Calculated properties

UHf3C4 in Pm-3m by DFT (PBEsol) => magnetic moment per formula unit 0.00 μB
Ru4Os2Cu3 in P-3m1 by DFT (PBE) => total magnetic moment per formula unit 0.00 μB
trilithium niobate (Li3NbO4) in Pmn21 by r2SCAN meta-GGA => net magnetic moment 0.00 μB per formula unit
CoAl2S4 in P21/m by r2SCAN+rVV10 => total spin moment per formula unit 0.00 μB
Cu3AlAs2 in Pmm2 by r2SCAN+rVV10 => magnetic moment 0.00 μB/formula unit
Heusler FeCo2Ge in Fm-3m by MS-PBEl => total magnetic moment per formula unit 6.00 μB
Lu2MnGeTe5 in P3m1 by DFT-LDA (remark: another spin order may be lower) => magnetic moment per formula unit 4.92 μB
MgSc2O4 in Fd-3m by r2SCAN meta-GGA => magnetic moment 0.00 μB/formula unit
Li2Ni2TiO5 in C2 by r2SCAN+U => net magnetic moment 0.00 μB per formula unit
MgS in P42/mnm by r2SCAN meta-GGA => net magnetic moment 0.00 μB per formula unit
ErSF in P4/nmm by DFT (PBE) (remark: 4f moments left out) => total spin moment 0.00 μB per formula unit
Ru3Ni7 in C2/m by HSE06 hybrid DFT (remark: another spin order may be lower) => net moment per formula unit 11.44 μB
KCuVN2 in P-4m2 by DFT (PBEsol) (remark: another spin order may be lower) => net moment 0.83 μB/formula unit
Pt3Bi2Se2 in C2/m by r2SCAN meta-GGA => net magnetic moment 0.00 μB per formula unit
Hf4FeIr3 in I4/mmm by HSE06 hybrid DFT => total spin moment 2.22 μB/formula unit
Th2BeAlSi2 in Imm2 by r2SCAN meta-GGA => total magnetic moment 0.00 μB/formula unit
Gd(NO3)(OH)2 in P21 by r2SCANh (remark: in its own antiferromagnetic order) => total spin moment 0.00 μB per formula unit
Co8MnAl3Ga4 in Pm-3m by r2SCAN meta-GGA (remark: another spin order may be lower) => net moment per formula unit 6.50 μB
LaThGe2MoN7 in Cmm2 by HSE06 hybrid DFT => magnetic moment 0.00 μB/formula unit
Y3Se4 in Cmmm by r2SCAN+rVV10 => net magnetic moment 0.00 μB/formula unit
MnPd4Te in C2/m by r2SCAN meta-GGA => total spin moment per formula unit 0.00 μB
ScSF in P4/nmm by r2SCAN meta-GGA => net magnetic moment 0.00 μB/formula unit
CsNiI3 in P63/mmc by r2SCAN meta-GGA (remark: not the ground state) => net moment 2.0 μB/formula unit
Sr2Pb5O12 in C2/m by r2SCAN+rVV10 => total magnetic moment per formula unit 0.00 μB